Q: What does r2SCAN give for La3CoIn (No. 194)?
A: The states at the Fermi level is 0.71 per eV per atom.

Task: estimate the r2SCAN result for Ca2TaPt3Ge4 (No. 115).
Answer: states at the Fermi level 0.36 per eV per atom